Calculations on ScCo₂Sn [P4/mmm] (P4/mmm site ordering, fraction of unlike pairs = 67%) with PBEsol+DMFT yield an electronic heat capacity coefficient γ of 20.712 mJ/(mol K²).
Calculations on Ta₃Ni [P4/mmm] with PBEsol+DMFT yield an electronic heat capacity coefficient γ of 8.752 mJ/(mol K²).
Calculations on Mo₂P₃ [P6̄m2] ((0001) plane strained biaxially by +0.75%) with PBEsol+DMFT yield an electronic heat capacity coefficient γ of 2.635 mJ/(mol K²).
With PBEsol+DMFT, we obtain for RhCu₂Ga [P4/mmm] (+2% [110] uniaxial strain) an electronic heat capacity coefficient γ of 2.264 mJ/(mol K²).
With PBEsol+DMFT, we obtain for the (110) surface of LiNbIrAl [F-43m] (4.3 Å film) an electronic heat capacity coefficient γ of 11.540 mJ/(mol K²).
With PBEsol+DMFT, we obtain for Cr₉Co₂Ir [Immm] an electronic heat capacity coefficient γ of 75.20 mJ/(mol K²).
Calculations on MgScIrNi [F4̄3m] with PBEsol+DMFT yield an electronic heat capacity coefficient γ of 3.332 mJ/(mol K²).
Calculations on Cu₂YBiO₆ [R3] with PBEsol+DMFT yield an electronic heat capacity coefficient γ of 6.86 mJ/(mol K²).
With PBEsol+DMFT, we obtain for NbS₂ [P6₃/mmc] (P63/mmc before relaxation) an electronic heat capacity coefficient γ of 5.229 mJ/(mol K²). In experiments on NbS2 (phase not stated), the Sommerfeld coefficient is 10.71 mJ/(mol K²).
With PBEsol+DMFT, we obtain for the (10-10) surface of RuCoNi2 [R-3m] (4.4 Å film) an electronic heat capacity coefficient γ of 73.80 mJ/(mol K²).
With PBEsol+DMFT, we obtain for CoTeI [Pmmn] (under an applied pressure of 1 GPa) an electronic heat capacity coefficient γ of 3.783 mJ/(mol K²).
With PBEsol+DMFT, we obtain for Ag₂Ni₅ [I4/mmm] an electronic heat capacity coefficient γ of 105.56 mJ/(mol K²).
With PBEsol+DMFT, we obtain for FeNi₃S₄ [P4̄3m] an electronic heat capacity coefficient γ of 25.432 mJ/(mol K²).
With PBEsol+DMFT, we obtain for Ba₂CuCl₆ [I4/mmm] an electronic heat capacity coefficient γ of 5.895 mJ/(mol K²).
With PBEsol+DMFT, we obtain for TiAu₂Al [P4/mmm] an electronic heat capacity coefficient γ of 12.576 mJ/(mol K²).
With PBEsol+DMFT, we obtain for TiPt2Al4 [R-3m] (-0.75% biaxial strain in the (11-20) plane) an electronic heat capacity coefficient γ of 21.084 mJ/(mol K²).